When ZnGa2GeP4 in I-42m is calculated with r2SCAN meta-GGA, the magnetization M is 0.00 μ_B/atom.
When BaCuAsF in P4/nmm is calculated with r2SCAN meta-GGA, the Cu–As nearest-neighbor distance is 2.45 angstrom and the Ba–F nearest-neighbor distance is 2.64 angstrom.
We ran r2SCAN meta-GGA on Tl2CoF6 in F-43m and found that its enthalpy of formation is -2.05 eV per atom.
We ran r2SCAN+U on NiMoF6 in R-3 and found that its shear modulus of elasticity is 28.2 GPa, its Young's modulus of elasticity is 64.7 GPa, its negative ratio of transverse to axial strain is 0.15, its density is 4.33 g/cm3, its bulk modulus (K) is 26.3 GPa and its elastic anisotropy index Aᵁ is 3.1.